Calculated properties

weberite-type La₃TaO₇; r2SCAN meta-GGA; E_above_hull 6 meV per atom; E_coh 7.24 eV/atom; volumetric mass density 7.04 g/cm3; energy of formation including the spin-orbit interaction -3.640 eV/atom
Cs4FeSe4 in P42/nmc; r²SCAN+rVV10; E_above_hull 77 meV per atom; E_coh 3.19 eV/atom; volumetric mass density 4.23 g/cm3
Sr₆BiSb₂P in #14; r²SCAN+rVV10; E_above_hull 70 meV per atom; E_coh 3.50 eV/atom; volumetric mass density 4.29 g/cm3; energy of formation including the spin-orbit interaction -1.166 eV/atom
NaTlMgF₆ in #102; r2SCAN meta-GGA; E_above_hull 21 meV per atom; E_coh 3.97 eV/atom; volumetric mass density 5.01 g/cm3; energy of formation including the spin-orbit interaction -2.827 eV/atom
KHg₂CoO₄ in #23; r²SCAN+U; E_above_hull 75 meV per atom; volumetric mass density 7.21 g/cm3; energy of formation including the spin-orbit interaction -0.899 eV/atom
MgGaCrO₄ in #91; r²SCAN+U; E_above_hull 0.0 meV per atom; volumetric mass density 4.93 g/cm3
Zn₈Se₇S in #216; r2SCAN meta-GGA; E_above_hull 5 meV per atom; E_coh 2.89 eV/atom; volumetric mass density 5.15 g/cm3
MgSeO₃·6H₂O in #146; r²SCAN+rVV10; E_above_hull 0.0 meV per atom; E_coh 3.78 eV/atom; volumetric mass density 2.18 g/cm3 [lab value: density 2.09 g/cm³]
BaCe₂Si₂S₈ in #9; r²SCAN+rVV10; E_above_hull 0.0 meV per atom; E_coh 5.22 eV/atom; volumetric mass density 3.74 g/cm3
LiTl₂TbCl₆ in #14; r²SCAN+rVV10 (remark: 4f levels left out); E_above_hull 21 meV per atom; volumetric mass density 4.98 g/cm3; energy of formation including the spin-orbit interaction -1.987 eV/atom
KLiY₂O₄ in #63; r2SCAN meta-GGA; E_above_hull 3 meV per atom; E_coh 5.85 eV/atom; volumetric mass density 4.22 g/cm3
antifluorite potassium oxide in #225; r2SCAN meta-GGA; E_above_hull 0.0 meV per atom; E_coh 2.68 eV/atom; volumetric mass density 2.43 g/cm3 [lab value: cohesive energy 185 kcal/mol (298 K), density 2.32 g/cm³ (cubic, 298 K)]
Tl₂Hg₃S₄ in #15; r²SCAN+rVV10; E_above_hull 0.0 meV per atom; E_coh 2.45 eV/atom; volumetric mass density 8.26 g/cm3; energy of formation including the spin-orbit interaction -0.288 eV/atom
Y₂MnCrO₆ in #14; r²SCAN+U; E_above_hull 9 meV per atom; volumetric mass density 5.68 g/cm3
MgSnF₄ in #5; r²SCAN+rVV10; E_above_hull 45 meV per atom; E_coh 4.59 eV/atom; volumetric mass density 4.42 g/cm3; energy of formation including the spin-orbit interaction -3.108 eV/atom
MnMo₂F₁₂ in #2; r²SCAN+U+rVV10; E_above_hull 4 meV per atom; volumetric mass density 3.92 g/cm3
LiInCl₂ in #46; r²SCAN+rVV10; E_above_hull 34 meV per atom; E_coh 3.26 eV/atom; volumetric mass density 3.19 g/cm3
SrHgGeSe₄ in #40; r²SCAN+rVV10; E_above_hull 0.0 meV per atom; E_coh 3.42 eV/atom; volumetric mass density 5.78 g/cm3; energy of formation including the spin-orbit interaction -0.915 eV/atom [lab value: density 5.814 g/cm³ (orthorhombic, 153 K, calculated from the unit cell)]
Sr₂YVO₆ in #12; r2SCAN meta-GGA; E_above_hull 117 meV per atom; E_coh 6.13 eV/atom; volumetric mass density 5.17 g/cm3
Sr₆Co₃FeO₁₂ in #5; r²SCAN+U; E_above_hull 52 meV per atom; volumetric mass density 5.50 g/cm3
BaMo₃(BO₃)₄ in #5; r²SCAN+U; E_above_hull 66 meV per atom; volumetric mass density 4.77 g/cm3
Li₂Mn₂(SO₄)₃ in #15; r²SCAN+U; E_above_hull 13 meV per atom; volumetric mass density 2.97 g/cm3
Sr2P2O7 in C2/m; r2SCAN meta-GGA; E_above_hull 70 meV per atom; E_coh 5.70 eV/atom; volumetric mass density 3.58 g/cm3 [lab value: Sr2P2O7 (α, Pna21): density 3.65 g/cm³ (X-ray)]
Ba₆Ni₅O₁₅ in #155; r²SCAN+U; E_above_hull 0.0 meV per atom; volumetric mass density 6.21 g/cm3